| Formula | Space group | System | Theory | Remark | Result |
|---|---|---|---|---|---|
| a-Si43C36H21 (2.448 g/cm3) | - | - | r2SCAN+rVV10 | a learned potential made the glass | S_vib(300 K) 1.170 k_B per atom; zero-point vibrational energy (ZPVE) 126 meV atom⁻¹ |
| Sn4NaSe5 | I4/m, No. 87 | - | r2SCAN+rVV10, harmonic | - | ratio of upper to lower edge energy of the lowest-energy phonon gap with the r2SCAN meta-GGA (taken as 1 if gapless) 1.13; E_ZPE (r2SCAN) 18.2 meV atom⁻¹; S_vib(298 K, r2SCAN) 459 J/(mol K) |
| MnVB3 | Cmcm, No. 63 | - | r2SCAN | - | energy above the convex hull 0.0 meV atom⁻¹; cohesive energy of the solid 5.97 eV per atom; DOS(EF) 0.33 per eV per atom; band value of the electronic specific heat coefficient 3.90 mJ/(mol K²); D_calc 5.73 g/cm³ |
| In2IrSc3 | Cmmm, No. 65 | - | r2SCAN | - | energy above the convex hull 52 meV atom⁻¹; cohesive energy of the solid 4.70 eV per atom; DOS(EF) 0.50 per eV per atom; band value of the electronic specific heat coefficient 7.02 mJ/(mol K²); D_calc 7.57 g/cm³; formation energy with SOC -0.693 eV per atom |
| SnRu | Pm-3m, No. 221 | - | PBEsol+DMFT | - | Sommerfeld coefficient γ 0.962 mJ/(mol K²) |
| Ag2SnSe2S | Cmc21 | element: Ag | r2SCAN+rVV10, harmonic | - | ratio of upper to lower edge energy of the lowest-energy phonon gap with the r2SCAN meta-GGA (taken as 1 if gapless) 1.07; E_ZPE (r2SCAN) 24.7 meV atom⁻¹; S_vib(298 K, r2SCAN) 265.8 J/(mol K); mean vibration frequency of silver atoms with the r²SCAN meta-GGA 70 1/cm; r²SCAN average force constant of silver 48 N/m |
| Ga2Y3Si2 | C2/m, No. 12 | - | r2SCAN | - | energy above the convex hull 65 meV atom⁻¹; cohesive energy of the solid 4.69 eV per atom; DOS(EF) 0.47 per eV per atom; band value of the electronic specific heat coefficient 7.70 mJ/(mol K²); D_calc 5.08 g/cm³ |
| SrCo3P3O12 | Imma, No. 74 | - | r2SCAN+U | - | phonon entropy at 50 K 15 J/(mol K); phonon entropy at 100 K 72 J/(mol K); phonon entropy at 200 K 201 J/(mol K); phonon entropy at 298 K 315 J/(mol K); phonon entropy at 600 K 576 J/(mol K); phonon entropy at 1000 K 798 J/(mol K) |
| VMoN | P3m1, No. 156 | using the TiVN cell parameters | PBEsol+DMFT | - | Sommerfeld coefficient γ 7.017 mJ/(mol K²) |
| Mo2Co3Pt | P-6m2 | - | PBEsol+DMFT | - | Sommerfeld coefficient γ 41.712 mJ/(mol K²) |
| V4CoIr3 | I4/mmm | - | r2SCAN | - | energy above the convex hull 84 meV atom⁻¹; cohesive energy of the solid 6.03 eV per atom; DOS(EF) 0.80 per eV per atom; band value of the electronic specific heat coefficient 15.12 mJ/(mol K²); D_calc 13.1 g/cm³; formation energy with SOC -0.436 eV per atom |
| AgNaTe2Se4 | I-42m, No. 121 | - | r2SCAN+rVV10 | - | energy above the convex hull 88 meV atom⁻¹; cohesive energy of the solid 2.75 eV per atom; DOS(EF) 0.25 per eV per atom; band value of the electronic specific heat coefficient 4.64 mJ/(mol K²); D_calc 5.28 g/cm³; formation energy with SOC -0.230 eV per atom |
| Ti6MnGe | F4132 | - | r2SCAN, harmonic | - | ratio of upper to lower edge energy of the lowest-energy phonon gap with the r2SCAN meta-GGA (taken as 1 if gapless) 1; E_ZPE (r2SCAN) 33.2 meV atom⁻¹; S_vib(298 K, r2SCAN) 244.8 J/(mol K) |
| Au7Cu5Y | Imm2, No. 44 | - | r2SCAN | - | energy above the convex hull 6 meV atom⁻¹; cohesive energy of the solid 3.92 eV per atom; DOS(EF) 0.30 per eV per atom; band value of the electronic specific heat coefficient 9.4 mJ/(mol K²); D_calc 14.14 g/cm³; formation energy with SOC -0.272 eV per atom |
| Ca2Pd2Al3 | C2/m | - | r2SCAN | - | energy above the convex hull 1 meV atom⁻¹; cohesive energy of the solid 4.03 eV per atom; DOS(EF) 0.36 per eV per atom; band value of the electronic specific heat coefficient 5.95 mJ/(mol K²); D_calc 4.34 g/cm³ |
| ZnVO5P | C2/c, No. 15 | - | r2SCAN+U | - | heat capacity at 50 K and constant volume 24.8 J/(mol K); heat capacity at 100 K and constant volume 57.6 J/(mol K); heat capacity at 200 K and constant volume 106.4 J/(mol K); heat capacity at 298 K and constant volume 136.0 J/(mol K); heat capacity at 600 K and constant volume 176.0 J/(mol K); heat capacity at 1000 K and constant volume 189.6 J/(mol K) |
| ThSr3Te7 | Imm2, No. 44 | - | r2SCAN+rVV10 | - | energy above the convex hull 77 meV atom⁻¹; cohesive energy of the solid 4.15 eV per atom; DOS(EF) 0.27 per eV per atom; band value of the electronic specific heat coefficient 6.9 mJ/(mol K²); D_calc 5.93 g/cm³; formation energy with SOC -1.446 eV per atom |
| GaFe2Ti | P4/mmm, No. 123 | - | PBEsol+DMFT | - | Sommerfeld coefficient γ 21.368 mJ/(mol K²) |
| CdMg2SeS2 | Cmc21, No. 36 | - | r2SCAN+rVV10 | - | heat capacity at 50 K and constant volume 39.6 J/(mol K); heat capacity at 100 K and constant volume 79.8 J/(mol K); heat capacity at 200 K and constant volume 121.2 J/(mol K); heat capacity at 298 K and constant volume 135.6 J/(mol K); heat capacity at 600 K and constant volume 145.8 J/(mol K); heat capacity at 1000 K and constant volume 148.2 J/(mol K) |
| MoTa5Si2 | P-4m2, No. 115 | - | PBEsol+DMFT | - | Sommerfeld coefficient γ 19.408 mJ/(mol K²) |
| NiMoSi2 | P4/nmm, No. 129 | - | r2SCAN | - | lowest optical phonon frequency at Γ (imaginary shown as negative) 143.9 1/cm; αV/3 (300 K) 6.681 ppm/K; Grüneisen parameter at room temperature 1.514; isobaric heat capacity Cp at room temperature 85.84 J/(mol K); absolute entropy at 298.15 K 85.96 J/(mol K) |
| InSc2S | R-3m, No. 166 | - | r2SCAN | - | energy above the convex hull 23 meV atom⁻¹; cohesive energy of the solid 4.67 eV per atom; DOS(EF) 0.50 per eV per atom; band value of the electronic specific heat coefficient 4.68 mJ/(mol K²); D_calc 4.71 g/cm³ |
| BaBiO(AsO4) | P-1 | - | r2SCAN | - | heat capacity at 50 K and constant volume 44.8 J/(mol K); heat capacity at 100 K and constant volume 85.6 J/(mol K); heat capacity at 200 K and constant volume 132.8 J/(mol K); heat capacity at 298 K and constant volume 157.6 J/(mol K); heat capacity at 600 K and constant volume 185.6 J/(mol K); heat capacity at 1000 K and constant volume 194.4 J/(mol K) |
| Co3Cr | Pm-3m, No. 221 | - | PBEsol+DMFT | - | Sommerfeld coefficient γ 19.804 mJ/(mol K²) |